DFT results

According to r²SCAN+U, TiV2WO10 in P21, #4 (element: Li) has a theoretical specific capacity for lithium insertion of 54 mAh/g.